Simulation summary

RhSr2O4 (space group #142) / r²SCAN / states at the Fermi level 0.37 per eV per atom
Ra3Si4P6 (space group P21/m) / r2SCAN+rVV10 / energy above hull 0.0 meV/atom / cohesive energy 4.27 eV/atom / density 4.96 g/cm³ / formation energy with spin-orbit coupling -0.763 eV/atom